First-principles data

Within r²SCAN, Cu4Al (P213) is found to have a states at the Fermi level per eV per atom of its element (Cu 3d) of 0.090 and a states at the Fermi level per eV per atom of its element (Al 3p) of 0.44.
ScHfCu2Sn2 (P3m1) was studied in r²SCAN, where its states at the Fermi level per eV per atom of its element (Sc 3d) equals 0.67, its states at the Fermi level per eV per atom of its element (Hf 5d) equals 0.90, its states at the Fermi level per eV per atom of its element (Cu 3d) equals 0.091, its states at the Fermi level per eV per atom of its element (Sn 5s) equals 0.010 and its states at the Fermi level per eV per atom of its element (Sn 5p) equals 0.14.
CsK4Cu3F12 (Im-3) was studied in r²SCAN, where its states at the Fermi level per eV per atom of its element (Cu 3d) equals 2.26 and its states at the Fermi level per eV per atom of its element (F 2p) equals 0.65.
ScAuZn (Immm) was studied in r²SCAN, where its states at the Fermi level per eV per atom of its element (Sc 3d) equals 0.70, its states at the Fermi level per eV per atom of its element (Au 5d) equals 0.052 and its states at the Fermi level per eV per atom of its element (Zn 3d) equals 0.007.
Ti3TaPd2 (P4/mmm) was studied in r²SCAN, where its states at the Fermi level per eV per atom of its element (Ti 3d) equals 1.24, its states at the Fermi level per eV per atom of its element (Ta 5d) equals 0.53 and its states at the Fermi level per eV per atom of its element (Pd 4d) equals 0.26.
Within r2SCAN+rVV10, Y8C3S (R-3m) is found to have a states at the Fermi level per eV per atom of its element (Y 4d) of 0.67, a states at the Fermi level per eV per atom of its element (C 2p) of 0.13 and a states at the Fermi level per eV per atom of its element (S 3p) of 0.022.
Y3RuB7 (Cmcm) was studied in r²SCAN, where its states at the Fermi level per eV per atom of its element (Y 4d) equals 0.47, its states at the Fermi level per eV per atom of its element (Ru 4d) equals 0.41 and its states at the Fermi level per eV per atom of its element (B 2p) equals 0.062.
BaPtIn3 (I4mm) was studied in r²SCAN, where its states at the Fermi level per eV per atom of its element (Ba 5d) equals 0.54, its states at the Fermi level per eV per atom of its element (Pt 5d) equals 0.29, its states at the Fermi level per eV per atom of its element (In 5s) equals 0.061 and its states at the Fermi level per eV per atom of its element (In 5p) equals 0.43.
TbMn2 (Cmcm) was studied in r²SCAN, where its states at the Fermi level per eV per atom of its element (Tb 5d) equals 0.86 and its states at the Fermi level per eV per atom of its element (Mn 3d) equals 0.50.
CaPd2Ge (Cmcm) was studied in r²SCAN, where its states at the Fermi level per eV per atom of its element (Ca 3d) equals 0.32, its states at the Fermi level per eV per atom of its element (Pd 4d) equals 0.19, its states at the Fermi level per eV per atom of its element (Ge 4s) equals 0.061 and its states at the Fermi level per eV per atom of its element (Ge 4p) equals 0.45.
ZrMn6Sn6 (P6/mmm) was studied in r²SCAN, where its states at the Fermi level per eV per atom of its element (Zr 4d) equals 0.75, its states at the Fermi level per eV per atom of its element (Mn 3d) equals 1.07, its states at the Fermi level per eV per atom of its element (Sn 5s) equals 0.046 and its states at the Fermi level per eV per atom of its element (Sn 5p) equals 0.25.
Within r²SCAN, Sc2Ni2Zn3 (C2/m) is found to have a states at the Fermi level per eV per atom of its element (Sc 3d) of 0.83, a states at the Fermi level per eV per atom of its element (Ni 3d) of 0.38 and a states at the Fermi level per eV per atom of its element (Zn 3d) of 0.010.
Mg3Ga12Sn (P4/mmm) was studied in r²SCAN, where its states at the Fermi level per eV per atom of its element (Ga 4s) equals 0.11, its states at the Fermi level per eV per atom of its element (Ga 4p) equals 0.28, its states at the Fermi level per eV per atom of its element (Sn 5s) equals 0.083 and its states at the Fermi level per eV per atom of its element (Sn 5p) equals 0.34.
Within r2SCAN+rVV10, K2NbI8 (C2/m) is found to have a states at the Fermi level per eV per atom of its element (Nb 4d) of 1.21 and a states at the Fermi level per eV per atom of its element (I 5p) of 0.096.
Hf3NiRu2GaAl2 (Amm2) was studied in r²SCAN, where its states at the Fermi level per eV per atom of its element (Hf 5d) equals 0.57, its states at the Fermi level per eV per atom of its element (Ni 3d) equals 0.48, its states at the Fermi level per eV per atom of its element (Ru 4d) equals 0.50, its states at the Fermi level per eV per atom of its element (Ga 4s) equals 0.018, its states at the Fermi level per eV per atom of its element (Ga 4p) equals 0.40 and its states at the Fermi level per eV per atom of its element (Al 3p) equals 0.44.
Within r2SCAN+rVV10, K3SrCe2S6 (C2/m) is found to have a states at the Fermi level per eV per atom of its element (Sr 4d) of 0.011, a states at the Fermi level per eV per atom of its element (Ce 5d) of 0.004, a states at the Fermi level per eV per atom of its element (Ce 4f) of 5.35 and a states at the Fermi level per eV per atom of its element (S 3p) of 0.004.